DFT results

compound; space group; system; functional; remark; result
P21/c Co2Al9(101) on P-3m1 CaMg2As2(0001); -; -; r2SCAN+rVV10 with HSE06 band edges; this method failed a lab check: a barrier's change between two metals on one substrate; "n-type Schottky barrier height 0.878 eV; p-type Schottky barrier height 0.965 eV"
CuNi2P2O8(010) surface; P2_1/c; O (out of PO2) termination above PO (out of PO2), Ni, O, O, Cu, O, O, Ni and PO2; r2SCAN+U; -; vertical relaxation of surface oxygen (negative towards the centre of the slab) 0.02 angstrom
Hf6Pt7Al16; Fm-3m; -; r²SCAN; -; V/N 16.1 Å³/atom
InPt2Ba5; Immm; -; r²SCAN; -; "dNN(Ba–Pt) 3.17 angstrom; dNN(Ba–In) 3.93 angstrom"